Computed values

crystal  symmetry  method  remark  result
Ca₂CeZrN₄  P2/m, no. 10  r²SCAN  -  m_e* 0.53 m_0
a-TmO₁.₀₉N₀.₂₇ on top of Si  -  r²SCAN with hybrid band edges  a learned potential made the glass; this method failed its lab check; 4f levels left out  conduction-band edge of the insulator above that of the semiconductor 1.299 eV; valence-band edge of the semiconductor above that of the insulator 1.587 eV
FeZrTe  F-43m  r²SCAN with spin–orbit coupling  The undoped crystal's own electrons and holes change the coefficient by 10 μV/K or more up to 10¹⁸ per cm³ at 900 K, and the second set's often at heavier doping and lower temperature too. Those values hang on the gap, and on giving electrons and holes the same relaxation time. r2SCAN usually makes a gap too narrow. HSE06 gives these bands a gap of 1.77 eV  Seebeck coefficient S of the undoped material at 900 K 163 μV K⁻¹
Y₂IrPd  P4/mmm, no. 123  r²SCAN  -  reflectance at a wavelength of 450 nm 35 %; reflectance at a wavelength of 550 nm 48 %; reflectance at a wavelength of 633 nm 57 %; reflectance at a wavelength of 650 nm 60 %
LaMnTeO₆  C2/c, no. 15  r²SCAN+U  -  Te 5s electron count per atom (filled states) 0.7; Te 5s-band center vs. VBM (occupied states) -10.26 eV; Te 5p electron count per atom (filled states) 1.2; Te 5p-band center vs. VBM (occupied states) -6.48 eV; O 2p electron count per atom (filled states) 5.0; O 2p-band center vs. VBM (occupied states) -3.60 eV
La₅Cu₅O₁₃  P4/m, no. 83  r²SCAN  -  formation enthalpy -2.36 eV/atom
ZnCdHg₂Te₄  P4̄2m, no. 111  vdW-DF3-opt2  -  lowest Γ-point phonon frequency excluding acoustic modes (imaginary reported as negative) 11.77 cm⁻¹
HfNi₁₅Zn₄  P4/mmm, no. 123  r²SCAN  -  unscreened plasma frequency 3.55 eV; rms electron group velocity at E_F 3.00 ×10⁵ m/s; product of electrical resistivity ρ and carrier mean free path λ 14.3 ×10⁻¹⁶ Ω m²; minimum plasma energy ħω_p 2.45 eV; largest intraband plasma frequency 3.99 eV; ρ_0λ along the best axis 11.0 ×10⁻¹⁶ Ω m²